{"formula": "rhombohedral Sn4Co3", "sg": "R-3m, rhombohedral", "xc": "r2SCAN meta-GGA", "electronic DOS at the Fermi energy [per eV per atom]": 0.40}
{"formula": "orthorhombic AlPt2", "sg": "Pnma, orthorhombic", "xc": "r2SCAN meta-GGA", "electronic DOS at the Fermi energy [per eV per atom]": 0.36}
{"formula": "tetragonal ordered Mg0.5Zn0.5Al", "sg": "I-4m2, tetragonal", "xc": "r2SCAN meta-GGA", "electronic DOS at the Fermi energy [per eV per atom]": 0.35}
{"formula": "rhombohedral Y8SiTe4S3", "sg": "R-3m, rhombohedral", "xc": "r2SCAN+rVV10", "electronic DOS at the Fermi energy [per eV per atom]": 0.40}
{"formula": "orthorhombic BiSn3Ti12", "sg": "Pmmm, orthorhombic", "xc": "r2SCAN meta-GGA", "electronic DOS at the Fermi energy [per eV per atom]": 0.78}
{"formula": "cubic AlCo6Y12", "sg": "Im-3, cubic", "xc": "r2SCAN meta-GGA", "electronic DOS at the Fermi energy [per eV per atom]": 0.74}
{"formula": "monoclinic Pd4TiZr2As4", "sg": "Pm, monoclinic", "xc": "r2SCAN meta-GGA", "electronic DOS at the Fermi energy [per eV per atom]": 0.14}
{"formula": "monoclinic PdBa2Ge2", "sg": "C2/m, monoclinic", "xc": "r2SCAN meta-GGA", "electronic DOS at the Fermi energy [per eV per atom]": 0.42}